Simulation summary

| compound | space group | theory | result |
|---|---|---|---|
| Ba2HgSbP | P21/m | r²SCAN+rVV10 | electrons per atom (filled shells, Ba 5p) 6.0; band centre from the valence band top (filled shells, Ba 5p) -13.65 eV; electrons per atom (filled shells, Hg 5d) 9.9; band centre from the valence band top (filled shells, Hg 5d) -7.66 eV; electrons per atom (filled shells, Sb 5s) 1.8; band centre from the valence band top (filled shells, Sb 5s) -9.00 eV |
| Na2LuScTe4 | P2/m | HSE06 hybrid DFT | calculated smallest direct gap 1.651 eV |
| Ba3PdZn3 | C2/m | r2SCAN meta-GGA | resistivity times mean free path along worst axis 42.7 ×10⁻¹⁶ Ω m² |
| Sc2RuAg | P4/mmm | r2SCAN meta-GGA | resistivity times mean free path along worst axis 17.2 ×10⁻¹⁶ Ω m² |